When a neutral aluminum vacancy defect (Vac_Al) (next to 6 Al and 6 Ta) in hexagonal TaCrAlC (space group No. 187) (32-atom cell) is calculated with HSE (remark: doubtful), the net μ_spin per cell is 14.11 Bohr magnetons.
We ran r²SCAN on Y3SnS2 (space group Immm) and found that its main component V_zz of the EFG tensor at Sn is 1.60 ×10²¹ V/m², its electric field gradient asymmetry η at the tin nucleus is 0.95, its main component V_zz of the EFG tensor at S is -0.99 ×10²¹ V/m², its electric field gradient asymmetry η at the sulfur nucleus is 0.15, its magnitude of the S quadrupole coupling constant is 1.66 MHz and its highest pure quadrupole resonance frequency of sulfur is 0.832 MHz.
We ran r²SCAN on rhombohedral Ti5Al2C3 (space group No. 166) and found that its intrinsic (phonon-limited) resistivity along the easy transport direction at 300 K is 11.27 uOhm cm.
When potassium incorporated on the barium sublattice (K_Ba) in trigonal BaNbSbO6 (space group No. 163) (in the growth that favours it most) is calculated with r2SCAN with HSE06 band edges, the formation energy at the VBM for charge state +1 is 1.96 eV, the formation energy at the VBM for charge state 0 is 2.12 eV and the formation energy at the VBM for charge state -1 is 3.09 eV.
When cubic Nb2FeMn (space group No. 225) is calculated with HSE (remark: doubtful), the E_form is 0.22 eV/atom.
When MgIrCuZn (space group F-43m) is calculated with r²SCAN, the 5d-projected local density of states at the Fermi level per eV per iridium atom is 0.45, the 3d-projected local density of states at the Fermi level per eV per copper atom is 0.11 and the 3d-projected local density of states at the Fermi level per eV per zinc atom is 0.013.
When electrons in BaAgBiTe3 (space group P21/m) is calculated with r2SCAN with spin–orbit coupling (remark: The undoped crystal's own electrons and holes change the coefficient by 10 μV/K or more up to 10¹⁹ per cm³ at 600 K and up to 10²⁰ at 900 K, and the second set's often at heavier doping and lower temperature too. Those values hang on the gap, and on giving electrons and holes the same relaxation time. r2SCAN usually makes a gap too narrow. HSE06 gives these bands a gap of 0.54 eV), the absolute Seebeck coefficient S(T = 300 K) at doping level N = 1e+18 cm⁻³ is -433 μV K⁻¹, the absolute Seebeck coefficient S(T = 300 K) at doping level N = 1e+19 cm⁻³ is -242 μV K⁻¹ and the absolute Seebeck coefficient S(T = 300 K) at doping level N = 1e+20 cm⁻³ is -66 μV K⁻¹.
We ran rVV10 on inverse spinel iron(II,III) oxide and found that its P-wave velocity is 6.83 km s⁻¹, its shear sound velocity is 3.21 km s⁻¹ and its θ_D is 489 K. In the lab, Fe3O4 (Fd-3m) shows a longitudinal speed of sound of 7400 m/s, or 7.4 km/s (magnetite, average over directions), a transverse speed of sound of 3407 m/s (magnetite, inverse spinel, single crystal, isotropic average from single-crystal constants, GHz ultrasonic interferometry) and a Debye temperature of 548 K (298 K, IR absorption).